First-principles data

According to HSE06, CaGe(BO3)2 (space group R-3) has a unit-cell volume (hexagonal axes, Z = 3) of 300.9 Å³.
According to r2SCAN+rVV10, Ba2YInTe5 (space group Cmc21) has a unit cell volume of 1304 Å³ and a number of formula units Z of 4.
According to r2SCAN+rVV10, ordered SnS0.25Se0.75 (space group Cm) (remark: doubtful: the k-mesh, or the interpolation on it, may be too coarse) has a unit-cell volume (32 atoms) of 844.3 Å³ and a volume per atom of 26.38 Å³.
At the r2SCAN level, La23PdAl72 (space group P-6m2) shows a cell volume V of 2126 Å³ and a number of formula units Z of 1.
At the r2SCAN level, V6GaAl5 (space group Immm) shows a conventional cell volume of 347.0 Å³ and a number of atoms in the cell of 24.
At the r2SCAN level, MgCdZn2S4 (space group P3m1) shows a conventional cell volume (8 atoms) of 173.9 Å³.
According to PBEsol, CoCuSi4 (space group P4/mmm) has a volume of the unit cell (6 atoms) of 79.98 Å³.
According to r2SCAN+SOC, BaCdGaGe2 (space group I-4m2) has a unit cell volume of 243.3 Å³ and a number of atoms in the cell of 10.